Q: What does r2SCAN meta-GGA give for intermetallic RhPd2AgIn4 (No. 166)?
A: The ε_2 at 0.5 eV excluding the intraband (Drude) term is 30, the ε_2 at 0.75 eV excluding the intraband (Drude) term is 21, the ε_2 at 1 eV excluding the intraband (Drude) term is 18, the ε_2 at 1.25 eV excluding the intraband (Drude) term is 17, the ε_2 at 1.5 eV excluding the intraband (Drude) term is 12 and the ε_2 at 2 eV excluding the intraband (Drude) term is 11.

Q: What does r2SCAN+U give for ErCrO3 (Pnma)?
A: The rms vibrational amplitude of O in the a direction at 298 K is 0.068 Å, the rms displacement u_rms of O along [010] at T = 298 K is 0.072 Å and the r.m.s. amplitude of thermal vibration of O along the c-axis at T = 298 K is 0.070 Å.

Q: What does HSE06 hybrid DFT give for europium iridium indium germanide (EuIr4In2Ge4) (No. 121)?
A: The theoretical E_g^dir is 0.81 eV.

Q: What does PET-MAD-S 1.6 (machine-learned potential) give for ordered Cs1.5Rb0.5LiP (No. 6)?
A: The E_form is -0.45 eV atom⁻¹.

Task: estimate the r2SCAN with HSE06 band edges result for the point defect Ti_Tm in pyrochlore Tm2Ti2O7 (growth conditions most conducive to defect formation) (remark: further charges may be stable).
Answer: E_form (E_F at midgap) -0.15 eV

Task: estimate the HSE06 + SOC result for zirconium rhodium phosphide (ZrRhP) (No. 62).
Answer: c-axis Seebeck coefficient α_c (undoped, T = 300 K) 4 uV/K, c-axis Seebeck coefficient α_c (undoped, T = 600 K) -15 uV/K and c-axis Seebeck coefficient α_c (undoped, T = 900 K) -31 uV/K

Q: What does Boltzmann equation in the hybrid HSE06 give for CuAu-ordered InAlAs2 (P-4m2)?
A: The κ_ph anisotropy ratio (max/min, 300 K, HSE06-BTE) is 1.34, the phonon thermal conductivity κ_ph in the direction where it is lowest, from the Boltzmann equation with HSE06 at 300 K is 21.27 W/(m K), the mode-averaged phonon linewidth normalized by frequency at 300 K with the HSE06 hybrid functional is 0.4 % and the average lattice thermal conductivity at 300 K from the Boltzmann transport equation (HSE06) is 26.15 W/(m K).

Task: estimate the r2SCAN meta-GGA result for the point defect Vac_Se[0] in CuAlSeS (No. 24) (μ_Se at the Se-rich limit).
Answer: formation energy before relaxation 4.50 eV and variation of the total magnetic moment 0.0 μB

Task: estimate the r2SCAN+U+rVV10 result for CuBr2 (C2/m).
Answer: hull distance 0.0 meV per atom and density ρ 4.94 g cm⁻³
Experiment gives CuBr2 (C2/m) a density of 4.71 g/cm³ (293 K).

Q: What does r2SCAN meta-GGA give for manganese palladium antimonide (Mn2Pd9Sb) (No. 123)?
A: The V_zz(Mn) is 0.20 ×10²¹ V/m², the Mn quadrupolar asymmetry parameter η_Q is 0.00, the magnitude of C_Q(Mn) is 1.57 MHz, the highest pure quadrupole resonance frequency of manganese is 0.470 MHz, the V_zz(Sb) is 0.80 ×10²¹ V/m² and the Sb quadrupolar asymmetry parameter η_Q is 0.00.

Q: What does r2SCAN meta-GGA give for C14 Ta2Ni3Si?
A: The ε_1 at 633 nm is -0.55 and the imaginary relative permittivity (2nk) at 633 nm is 23.

Task: estimate the r2SCAN+U result for lanthanum chromium americium oxide (LaCr4Am3O12) (No. 6).
Answer: theoretical E_g^dir 0.41 eV and theoretical band gap including spin-orbit coupling 0.27 eV

Task: estimate the r2SCAN meta-GGA result for gadolinium hafnium oxide (Gd2HfO5) (No. 15).
Answer: Néel temperature 3.6 K, magnetic transition temperature from mean-field theory (MFT) 6.3 K, Curie-Weiss temperature θ_CW -8.1 K, energy width of the spin-wave spectrum 0.53 meV, largest spin-wave velocity 0.22 km s⁻¹ and lowest spin-wave speed c_min 0.07 km s⁻¹

Q: What does r2SCAN meta-GGA give for hafnium rhodium silicide (HfRh2Si2) (No. 139)?
A: The V_zz(Si) is -0.35 ×10²¹ V/m² and the Si quadrupolar asymmetry parameter η_Q is 0.00.

Task: estimate the r2SCAN meta-GGA result for AgGe2As3 (No. 9) (at a temperature of 600 K).
Answer: frequency ω at which the normalized cumulative κ_L of 100 nm grains reaches 50% 40 cm^-1 and frequency ω at which the normalized cumulative κ_L of 100 nm grains reaches 90% 111 cm^-1

Q: What does r2SCAN+rVV10 give for C22H14Br2O2 (P-1)?
A: The average Bader charge of C is 0.08 e, the average Bader charge of H is 0.06 e, the average Bader charge of O is -1.16 e and the average Bader charge of Br is -0.10 e.

Task: estimate the r2SCAN with HSE06 band edges result for the point defect Pm_Sr in SrMgP3O2N5 (No. 14) (growth conditions most conducive to defect formation).
Answer: formation energy in the +1 charge state with the Fermi level at the valence band maximum -2.10 eV, formation energy in the 0 charge state with the Fermi level at the valence band maximum 2.26 eV, formation energy in the -2 charge state with the Fermi level at the valence band maximum 11.90 eV and formation energy in the -3 charge state with the Fermi level at the valence band maximum 17.37 eV

Task: estimate the r2SCAN meta-GGA result for intermetallic Hf2AgIn (No. 123).
Answer: V_zz(In) -12.6 ×10²¹ V/m², In quadrupolar asymmetry parameter η_Q 0.00, magnitude of C_Q(In) 235 MHz and highest pure quadrupole resonance frequency of indium 39.1 MHz

Task: estimate the r2SCAN+rVV10 with HSE06 band edges result for the point defect Vac_Mg in ordered Mg0.5Zn0.5Se (No. 31) (growth conditions most conducive to defect formation).
Answer: formation energy in the +3 charge state with the Fermi level at the valence band maximum 1.52 eV, formation energy in the +2 charge state with the Fermi level at the valence band maximum 1.29 eV, formation energy in the 0 charge state with the Fermi level at the valence band maximum 2.68 eV, formation energy in the -1 charge state with the Fermi level at the valence band maximum 3.03 eV and formation energy in the -2 charge state with the Fermi level at the valence band maximum 4.53 eV

Q: What does r2SCAN+rVV10 give for C12H19NO2 (No. 9)?
A: The carbon 2p occupation number per atom is 2.9, the mean energy of the filled carbon 2p states measured from the valence band edge is -4.48 eV, the hydrogen 1s occupation number per atom is 0.7, the mean energy of the filled hydrogen 1s states measured from the valence band edge is -4.78 eV, the oxygen 2p occupation number per atom is 4.8 and the mean energy of the filled oxygen 2p states measured from the valence band edge is -2.97 eV.

Q: What does r2SCAN meta-GGA give for calcium gallium oxide (Ca2Ga2O5) (No. 46) ([010] axis strained uniaxially by -2.4%)?
A: The median energy of optical transitions is 9.738 eV, the strain energy per atom is 3.996 meV per atom and the uniaxial stress (tension positive) is -4.221 GPa.

Task: estimate the r2SCAN meta-GGA result for strontium copper phosphide (SrCu6P2) (No. 123).
Answer: copper 3d occupation number per atom 9.8, DOS-weighted average of E − E_F over occupied Cu 3d states -3.14 eV, phosphorus 3p occupation number per atom 4.4 and DOS-weighted average of E − E_F over occupied P 3p states -3.72 eV

Task: estimate the r2SCAN meta-GGA result for intermetallic VNi2Pt2 (No. 12).
Answer: m(V) -0.30 μB, m(Ni) 0.51 μB and m(Pt) 0.09 μB

Q: What does r2SCAN+rVV10 give for cesium iodide (CsI2) (No. 12)?
A: The electron DOS effective mass is 4.6 m₀, the effective density of states in the conduction band at 300 K is 2.5e+20 cm^-3, the energy separation between the two lowest conduction bands is 2.45 eV, the effective hole mass is 0.39 m₀, the valence band DOS mass is 5.4 m₀ and the effective valence band density of states (300 K) is 3.2e+20 cm^-3.